First-principles data

When orthorhombic Ca2MnSb2 (Cmc2_1) is calculated with r2SCAN+rVV10, the average Bader volume per Ca atom is 15.4 Å³, the average Bader volume per Mn atom is 17.5 Å³ and the average Bader volume per Sb atom is 47.5 Å³.

When F on S's site in Ag2Ga2TeS3 (C2) (site 4c at 0.25 0.71 0.7) is calculated with r2SCAN with HSE06 band edges, the zero-phonon transition energy for hole capture by the q = -1 defect is 1.34 eV, the relaxation energy E_rel (hole capture, initial charge -1) is 0.44 eV, the mean energy of the phonons coupled to hole capture by a centre of charge -1 is 18 meV, the classical energy barrier for hole capture by multiphonon emission at charge -1 is 0.46 eV, the luminescence band maximum for radiative capture of a hole by the defect with charge -1 is 0.90 eV and the full width at half maximum of the emission band at room temperature for hole capture at charge -1 is 0.36 eV.

When tetragonal Mg2Pd2Sn (P4/mbm) is calculated with r²SCAN (remark: metallic, and in good metals electrons carry most of the heat), the Pugh's ductility index (B/G) is 2.81, the longitudinal elastic wave velocity (v_l) is 4.35 km/s, the shear wave velocity is 2.14 km/s, the Debye-averaged speed of sound is 2.40 km/s, the Debye temperature is 273 K and the glass limit of κ_lat is 0.70 W m-1 K-1.

We ran r²SCAN on MoCo5 (P-62m) and found that its shear modulus μ is 93.0 GPa, its E-modulus is 245 GPa, its transverse contraction ratio is 0.32, its density is 9.55 g/cm^3, its bulk modulus (K) is 220 GPa and its A^U is 0.20.

We ran optB86b-vdW on tetragonal Cu3SbSe4 (I-42m) and found that its C33 is 78.1 GPa, its C44 is 26.6 GPa and its C66 is 24.1 GPa.

We ran r²SCAN on TiCrPt6 (P4/mmm) and found that its EFG tensor eigenvalue V_zz for Ti is -0.69 ×10²¹ V/m², its Ti quadrupolar asymmetry parameter η_Q is 0.00, its size of the Ti NMR quadrupolar coupling C_Q is 4.12 MHz, its highest-frequency Ti NQR line is 0.882 MHz, its EFG tensor eigenvalue V_zz for Cr is -1.84 ×10²¹ V/m² and its Cr quadrupolar asymmetry parameter η_Q is 0.00.

We ran DD-RSH-CAM on cubic Ag3SO4F (P-43m) (-2.4% biaxial strain in the (001) plane) and found that its calculated lowest direct bandgap is 5.707 eV.

We ran r²SCAN on ZrAuAl2 (Cmcm) and found that its ρλ figure of merit along the worst transport axis is 20.4 ×10⁻¹⁶ Ω m².

We ran r2SCAN+rVV10 on triclinic C8H3Cl3N2O2 (P-1) and found that its E_hull is 217 meV/atom, its E_coh is 5.13 eV/atom and its density is 1.91 g/cm^3.

We ran r2SCAN+U on trigonal Tl3Zn2NiF9 (P-3m1) and found that its average Bader volume per Tl atom is 23.7 Å³, its average Bader volume per Zn atom is 8.6 Å³, its average Bader volume per Ni atom is 8.8 Å³ and its average Bader volume per F atom is 12.4 Å³.

When the (101) surface of Zr3GeO8 (I-42m) (ending in O over Zr, from the bulk band edges) is calculated with HSE06, the CBM depth below vacuum is 1.6 eV.

We ran GGA-PBEsol on SnB2VO6 (R-3) and found that its net magnetization is 0.1 Bohr magnetons per atom.